First-principles data

In₃As₂Te [No. 164]
functional: r2SCAN+rVV10
volume of the conventional unit cell: 148.0 Å³
number of formula units Z: 1
volume per atom: 24.67 Å³